* TbNi₄Au (space group F4̄3m): DFT (r2SCAN) Curie temperature (Tc) without the contribution of 4f moments 139 K, mean-field transition temperature T$_{MF}$ without 4f moments 229 K, Weiss constant θ without 4f-electron moments 229 K, magnon band width 528 meV